According to DFT (LDA), the Mg-Li compound MgLi2 (space group Fd-3m, #227) has a unit cell volume (24 atoms) of 441.9 Å³.
At the DFT-r2SCAN level, beta-RuTa shows a unit cell volume (Z = 1) of 31.55 Å³.
According to DFT-HSE06, Al4SbAs3 (space group Pm-3m, #221) has a cell volume of 155.9 Å³ and a number of formula units Z of 1.
At the SevenNet-0 (machine-learned potential) level, ordered Mg0.5Hg0.25Cd0.25Te (space group P3m1, #156) shows a unit cell volume of 284.2 Å³, a number of atoms in the cell of 8 and a volume per atom of 35.53 Å³.
According to DFT-r2SCAN, the Zr-Mn-Zn compound Zr2MnZn3 (space group R-3m, #166) has a volume of the unit cell (hexagonal axes, Z = 3) of 300.6 Å³ and a volume per atom of 16.70 Å³.
At the DFT-r2SCAN level, La5Cu6 (space group Cmmm) shows a unit cell volume (Z = 2) of 526.0 Å³.
According to r²SCAN+rVV10, tin nitride (Sn3N2) (space group P-3m1, #164) has a volume of the unit cell of 90.20 Å³, a number of atoms in the cell of 5 and a volume per atom of 18.04 Å³.
According to SevenNet-0 (machine-learned potential), ilmenite-type ZnGeO3 has a unit cell volume (hexagonal axes, Z = 6) of 310.5 Å³.
At the PET-OMAD-S (machine-learned potential) level, the Zr-Pt-Pd compound ZrPt4Pd (space group Cmcm, #63) shows a volume of the unit cell (24 atoms) of 373.4 Å³ and a volume per atom of 15.56 Å³.
According to DFT-r2SCAN, Gd2B3C2 (space group Cmmm, #65) has a unit cell volume (14 atoms) of 174.2 Å³.
According to SevenNet-0+D3(BJ) (machine-learned potential), Li2CdSiS2Te2 (space group Fmm2, #42) has a cell volume V of 769.1 Å³ and a number of formula units Z of 4.
At the DFT-PBEsol level, cesium mercury phosphide (Cs4HgP2) (space group R-3m, #166) shows a conventional cell volume (hexagonal axes, 21 atoms) of 905.0 Å³ and a volume per atom of 43.10 Å³.
At the r²SCAN+rVV10 level, Cd2As3Cl (space group C2/c, #15) shows a volume of the unit cell (24 atoms) of 601.7 Å³ and a volume per atom of 25.07 Å³.
At the DFT-PBEsol level, orthorhombic Cd2SnO4 shows a unit cell volume (14 atoms) of 178.4 Å³.
At the PET-OMat-S (machine-learned potential) level, CsAuBr3 perovskite (space group I4/mmm, #139) shows a cell volume (20 atoms) of 749.0 Å³.
According to DFT-PBE, titanium palladium oxide (Ti3PdO) (space group Pm-3m, #221) has a volume of the unit cell of 69.10 Å³, a number of atoms in the cell of 5 and a volume per atom of 13.82 Å³.
At the DFT-HSE06 level, SrNiPdAlSi (space group Pma2, #28) shows a unit cell volume (20 atoms) of 361.5 Å³ and a volume per atom of 18.08 Å³.
At the MACE-MPA-0 (machine-learned potential) level, Cd2SO (space group P4/mmm, #123) shows a unit cell volume (Z = 1) of 68.00 Å³.
According to Stillinger-Weber (force field), ordered Zn0.5Hg0.5S (space group Pmn2_1, #31) has a conventional cell volume (8 atoms) of 197.0 Å³.
At the DFT-r2SCAN level, thallium barium copper fluoride (Tl2Ba2Cu3F12) (space group Pn-3, #201) shows a volume of the conventional unit cell of 572.7 Å³ and a number of formula units Z of 2.
According to GFN1-xTB (tight binding), ruthenium cobalt nickel silicide (RuCo2NiSi8) (space group R3m, #160) has a unit-cell volume (hexagonal axes) of 527.5 Å³ and a number of atoms in the cell of 36.
At the DFT-r2SCAN level, the Ti-Fe-Ga compound Ti6FeGa2 (space group P-62m, #189) shows a volume of the conventional unit cell of 142.2 Å³, a number of atoms in the cell of 9 and a volume per atom of 15.80 Å³.
At the PET-MAD-S 1.6 (machine-learned potential) level, Nb4Ag3 (space group P6/mmm) shows a unit cell volume of 123.1 Å³ and a number of formula units Z of 1.
According to r²SCAN+rVV10, rorisite (CaClF) (space group P4/nmm, #129) has a volume of the conventional unit cell of 100.9 Å³ and a number of formula units Z of 2.